DFT results

salesite (basic copper iodate) was studied in r²SCAN+rVV10 and HSE06, where its maximum polar-mode LO frequency ωLO equals 3410 cm⁻¹.
CoZn2Cl6 [C2/c, #15] was studied in r²SCAN+U+rVV10, where its number of 3d electrons per zinc atom in filled states equals 10, its occupied Zn 3d band center relative to the valence band maximum equals -5.11 eV, its number of 3d electrons per cobalt atom in filled states equals 7.2, its occupied Co 3d band center relative to the valence band maximum equals -2.74 eV, its number of 3p electrons per chlorine atom in filled states equals 5.6 and its occupied Cl 3p band center relative to the valence band maximum equals -1.77 eV.
AgInSe2 (silver indium selenide) [R-3m, #166] (+1.5% uniaxial strain along [1-100], other dimensions held) was studied in DFT-PBEsol, where its near-Fermi-level density of states (DOS, window half-width ≈ 0.2 eV) equals 0.374 states/eV per atom, its ⟨vF⟩ equals 4.600 10⁵ m/s, its E_strain equals 1.612 meV/atom and its uniaxial stress (tension positive) equals 1.587 GPa.
Within r²SCAN+D3(BJ), PdRh [I41/amd, #141] is found to have a near-Fermi-level density of states (DOS, window half-width ≈ 0.2 eV) of 1.605 states/eV per atom and a ⟨vF⟩ of 3.187 10⁵ m/s.
PtLa2SrO5 [P4/mbm, #127] was studied in DFT-r2SCAN, where its in-plane (ab) hole effective mass equals 3.4 m0 and its hole effective mass along [001] equals 1.5 m0.
Within r²SCAN+rVV10, TeO2(110) [P41212] on an Ag3PSe4(010) [Pmn21] substrate is found to have an ideal work of separation of 0.37 J/m^2, a minimum distance across the interface d_min of 2.35 Å and a potential step due to the interface dipole of -0.23 eV.
Pt3Ti2Si4 [Cmce, #64] was studied in DFT-r2SCAN, where its calculated band gap including spin-orbit coupling equals 0.00 eV.
L12 Pt3Ti [Pm-3m, #221] was studied in DFT-r2SCAN, where its number of 3d electrons per titanium atom in filled states equals 2.7, its centroid of the occupied Ti 3d PDOS (EF = 0) equals -3.53 eV, its number of 5d electrons per platinum atom in filled states equals 8.9 and its centroid of the occupied Pt 5d PDOS (EF = 0) equals -4.20 eV.